Simulation summary

crystal  symmetry  theory  result
NbV2Sn  P4/mmm  DFT-r2SCAN  V-projected spin moment magnitude from a calculation with spin-orbit coupling 1.50 μB
KCeI4  C2/m  r²SCAN+rVV10  Ce-projected spin moment magnitude from a calculation with spin-orbit coupling 1.03 μB
PuTaO6  C2/m  r²SCAN+U  Pu-projected spin moment magnitude from a calculation with spin-orbit coupling 1.12 μB
MnPd4Pt2  P1  DFT-r2SCAN  Mn-projected spin moment magnitude from a calculation with spin-orbit coupling 4.17 μB; Pt-projected spin moment magnitude from a calculation with spin-orbit coupling 0.08 μB
HfTa2Mn3  P4/mmm  DFT-r2SCAN  Mn-projected spin moment magnitude from a calculation with spin-orbit coupling 0.30 μB; total spin moment (SOC included) 0.45 μB per formula unit
HfTiMn  Imma  DFT-r2SCAN  Hf-projected spin moment magnitude from a calculation with spin-orbit coupling 0.61 μB; Ti-projected spin moment magnitude from a calculation with spin-orbit coupling 0.76 μB; Mn-projected spin moment magnitude from a calculation with spin-orbit coupling 3.12 μB; total spin moment (SOC included) 1.02 μB per formula unit
BaSr2IrO5  Immm  DFT-r2SCAN  Ir-projected spin moment magnitude from a calculation with spin-orbit coupling 0.24 μB
TiIr2Cu  P4/mmm  DFT-r2SCAN  Ir-projected spin moment magnitude from a calculation with spin-orbit coupling 0.14 μB; total spin moment (SOC included) 0.29 μB per formula unit